With r2SCAN, we obtain for a random alloy of Al3SbC3 [R-3m] (remark: The cell didn't keep the structure that is given, since its atoms moved up to 1.8 Å from their sites and it was strained by 5%, so its values are those of a distorted form) a mixing energy of 76.0 meV/atom, an interaction parameter of 0.709 eV per shared site, a density of 4.20 g/cm³ and a volume above Vegard's law of 1.3 %.
With r2SCAN, we obtain for a random alloy of LaY0.5In0.5O3 [Pnma] a mixing energy of 4.8 meV/atom, an interaction parameter of 0.096 eV per shared site, a density of 6.54 g/cm³ and a volume above Vegard's law of 0.0 %.
Calculations on a random alloy of Cu2HgGe0.467Sn0.533S4 [I-42m] with r2SCAN yield a mixing energy of 2.8 meV/atom, an interaction parameter of 0.089 eV per shared site, a density of 5.56 g/cm³ and a volume above Vegard's law of 0.0 %.
Calculations on the random-alloy phase of SrMo₀.₇₅Co₀.₂₅O₃ [P4/mmm] with r²SCAN+U (remark: The cell didn't keep the structure that is given, since the atoms of one kind of site moved 0.19 Å together, so its values are those of a distorted form; One of its two starts of the spins gave no result, and may have been far lower, so its energies are only upper limits) yield a mixing energy of -122.5 meV/atom, an interaction parameter of -3.268 eV per shared site, a density of 5.83 g/cm³ and a volume above Vegard's law of 1.0 %.
With r²SCAN+rVV10, we obtain for the random-alloy phase of PbTeS (S fraction 0.257) [Fm3̄m] a mixing energy of 26.4 meV/atom, an interaction parameter of 0.276 eV per shared site, a density of 7.98 g/cm³ and a volume above Vegard's law of 0.8 %.
With r2SCAN, we obtain for the random-alloy phase of (La₀.₈₇₅Gd₀.₁₂₅)₂O₃ [P3̄m1] a mixing energy of 5.8 meV/atom, an interaction parameter of 0.134 eV per shared site, a density of 6.79 g/cm³ and a volume above Vegard's law of 0.1 %.